Calculated properties

1. VSn2TlCl8 in P-1, No. 2: r2SCAN+U+rVV10 shifted to the HSE06 gap refractive index at 589 nm in a direction 40° from the a axis 2.04, n at 589 nm along the indicatrix axis 34° from the crystallographic c axis 2.12, index of refraction at 589 nm along a principal axis tilted 42° from b 2.17